First-principles data

Compound & Space group & Theory & Result \\
\hline
trigonal Ru$_7$Rh$_2$ & P$\bar{3}$1m & optB88-vdW & unit cell volume (9 atoms) 125.9 Å³; volume per atom 13.99 Å³ \\
hexagonal ZrOsGa & P$\bar{6}$2m & r²SCAN & unit cell volume (Z = 3) 148.1 Å³ \\
rhombohedral K$_4$NaAt$_5$ & R$\bar{3}$m & r²SCAN & unit cell volume (hexagonal axes) 1374 Å³; number of atoms in the cell 30; volume per atom 45.79 Å³ \\
monoclinic MnCoC$_2$ & Pm & PET-OMat-S (machine-learned potential) & unit cell volume 33.08 Å³; number of atoms in the cell 4 \\
tetragonal AuZn$_2$AlTe$_4$ & I$\bar{4}$2m & PBEsol & unit cell volume 458.8 Å³; number of formula units Z 2 \\
rhombohedral Pb$_4$Se$_3$Te & R3m & PBEsol & unit cell volume (hexagonal axes, 24 atoms) 914.9 Å³ \\
orthorhombic MgZnSiO$_4$ & I2$_1$2$_1$2$_1$ & rigid-ion Morse (force field) & unit cell volume (Z = 4) 321.0 Å³ \\
cubic Mg$_2$Sn & - & r²SCAN & unit cell volume (Z = 4) 307.8 Å³ \\
tetragonal EuRuAl$_3$ & P4/mmm & PBE+U & unit cell volume (15 atoms) 282.6 Å³ \\
AgInCl4 & I-4 & PBEsol & unit cell volume (12 atoms) 364.2 Å³; volume per atom 30.35 Å³ \\
trigonal Hg$_5$TeSe$_4$ & P3m1 & r2SCAN+rVV10 & unit cell volume 602.8 Å³; number of atoms in the cell 20; volume per atom 30.14 Å³ \\
trigonal ZnGa$_2$SiN$_4$ & P3m1 & r²SCAN & unit cell volume (8 atoms) 88.40 Å³ \\
SrCaMg2Zn2Ge4 & C222 & r²SCAN & unit cell volume 421.8 Å³; number of formula units Z 2 \\
hexagonal Sc$_2$Fe$_3$Co & P6$_3$/mmc & r²SCAN & unit cell volume (12 atoms) 174.5 Å³ \\
tetragonal TiAl$_2$Si & I$\bar{4}$m2 & r²SCAN & unit cell volume (8 atoms) 116.9 Å³ \\
orthorhombic CuCdVO$_4$ & Cmcm & r²SCAN & unit cell volume 349.2 Å³; number of formula units Z 4; volume per atom 12.47 Å³ \\
orthorhombic Os$_2$B$_3$ & Imm2 & r²SCAN & unit cell volume 94.10 Å³; number of atoms in the cell 10 \\
Pt2MgGa & P4/mmm & PET-OMAD-S (machine-learned potential) & unit cell volume 60.00 Å³; number of atoms in the cell 4 \\
monoclinic CaNiGe & C2/m & r²SCAN & unit cell volume 238.6 Å³; number of atoms in the cell 12 \\
tetragonal NbVN & P4/nmm & BEEF-vdW & unit cell volume 70.78 Å³; number of formula units Z 2; volume per atom 11.80 Å³ \\
monoclinic MnNi$_2$ & Cm & optPBE-vdW & unit cell volume 137.7 Å³; number of formula units Z 4 \\
chalcopyrite LiGaTe$_2$ & I$\bar{4}$2d & r²SCAN & unit cell volume 481.8 Å³; number of formula units Z 4 \\
V4AuC2P & P-6m2 & PBEsol & unit cell volume 91.77 Å³; number of atoms in the cell 8 \\
orthorhombic VNbO$_4$ & Imm2 & SevenNet-l3i5 (machine-learned potential) & unit cell volume (12 atoms) 228.8 Å³ \\